Compound	Symmetry	Case	Method	Result
CaMnCmTiO6	Pc	-	r2SCAN+U	mean Bader charge (Ca) 1.60 e; mean Bader charge (Mn) 1.84 e; mean Bader charge (Cm) 2.12 e; mean Bader charge (Ti) 2.35 e; mean Bader charge (O) -1.32 e
rock-salt SeSr	-	vacancy on the Sr sublattice (V_{Sr}), in the growth regime where the defect forms most readily	r2SCAN+rVV10 with HSE06 band edges	formation energy with Fermi level in mid gap 1.20 eV